Q: What does r2SCAN+U give for CsVOF3 (space group Pbam) (at a temperature of 300 K)?
A: The κ_L,a is 0.66 W/m·K and the κ_lat (b axis) is 0.54 W/m·K.

Q: What does r2SCAN+U+rVV10 give for MnAl2Cl8 (space group C2/c)?
A: The formation enthalpy is -1.7 eV atom⁻¹.

Task: estimate the DFT (r2SCAN) result for YMg10Ag2(010) surface (space group Fmmm) (outermost layer a half layer of Ag, subsurface 2 Mg).
Answer: E_vac − E_F 3.6 eV

Task: estimate the r2SCAN+rVV10 result for Pa2SnS6 (space group C2/c).
Answer: average Pa Bader charge 2.33 e, average Sn Bader charge 1.22 e and average S Bader charge -0.98 e

Q: What does r2SCAN+rVV10 give for KAg2Sb2 (space group C2/m)?
A: The cell volume per atom is 26 Å3/atom.

Task: estimate the DFT (r2SCAN) result for Zr4N (space group Cmce).
Answer: abs. cross section per particle volume (small sphere in water, 400–700 nm) 16 μm²/μm³ and abs. cross section per particle volume (small sphere in water, 700–1350 nm) 4.7 μm²/μm³

Task: estimate the r2SCAN+rVV10 shifted to the HSE06 gap result for ordered GeTe0.8S0.2 (space group Imm2).
Answer: computed absorption onset energy minus bandgap 0.28 eV, direct absorption onset at α = 10 μm⁻¹ 1.11 eV, α_direct at λ = 589 nm 110 per μm and ideal PCE at 0.5 μm absorber thickness (direct transitions only) 14.6 %

Q: What does DFT (r2SCAN) give for Rh5GaAl2 (space group Pbam)?
A: The imaginary part of the dielectric constant due to interband transitions at 3 eV is 14 and the imaginary part of the dielectric constant due to interband transitions at 5 eV is 5.6.

Q: What does DFT (r2SCAN) give for La2MgNi2 (space group P4/mbm)?
A: The CIE L* is 81, the colour parameter a* is -2, the CIE b* is 0.00 and the chroma C* is 2.

Task: estimate the DFT (r2SCAN) result for ferroelectric barium aluminate.
Answer: lattice thermal conductivity along the a axis at 300 K from the Boltzmann transport equation with r2SCAN 0.98 W/m·K, lattice contribution to the thermal conductivity along b at 300 K (Boltzmann transport, r2SCAN meta-GGA) 0.98 W/m·K, phonon thermal conductivity along the c axis at 300 K from r2SCAN Boltzmann transport calculations 2.25 W/m·K, thermal-conductivity-weighted median phonon mean free path at 300 K from r2SCAN BTE calculations 1.0 nm, mean κ_lat at 300 K with no phonon–isotope scattering (r2SCAN phonon BTE) 1.41 W/m·K and 4ph scattering rate Γ_4ph normalised by the total rate for heat-carrying modes at 300 K (BTE with r2SCAN force constants) 18.0 %

Q: What does DFT (r2SCAN) give for Cs3Ag(PO4)2 (space group C2/m)?
A: The formation enthalpy is -2.0 eV atom⁻¹.

Task: estimate the r2SCAN + SOC result for CB electrons in lithium metasilicate (space group Cmc21).
Answer: S (900 K, doping 1e+18 cm⁻³) -563 μV/K, S (900 K, doping 1e+19 cm⁻³) -366 μV/K and S (900 K, doping 1e+20 cm⁻³) -180 μV/K

Task: estimate the DFT (r2SCAN) result for SrMg4AgIn2 (space group R-3m).
Answer: strontium 4d density of states at the Fermi energy per eV per strontium atom 0.55, silver 4d density of states at the Fermi energy per eV per silver atom 0.018, indium 5s density of states at the Fermi energy per eV per indium atom 0.029 and indium 5p density of states at the Fermi energy per eV per indium atom 0.38

Q: What does r2SCAN+rVV10 give for BaSr2CaSb2O (space group I4mm) (at a temperature of 600 K)?
A: The κ_L,a is 1.4 W/m·K, the κ_lat (b axis) is 1.4 W/m·K and the κ_L along c is 0.57 W/m·K.

Q: What does DFT (r2SCAN) give for ScCu2Al2 (space group I4/mmm)?
A: The nearest-neighbour Cu–Al distance is 2.32 Å and the nearest-neighbour Sc–Al distance is 3.03 Å.

Q: What does DFT-PBEsol give for Ru9Ni (space group P-6m2)?
A: The cell volume per atom is 13 Å3/atom.